{"formula": "C2H5N9Te", "sg": "P21/c", "xc": "r²SCAN+rVV10", "energy above the hull (EAH) [meV per atom]": 520, "cohesive energy Ec [eV atom⁻¹]": 3.94, "calculated density [g/cm³]": 2.32, "formation enthalpy with spin-orbit coupling [eV atom⁻¹]": 0.346}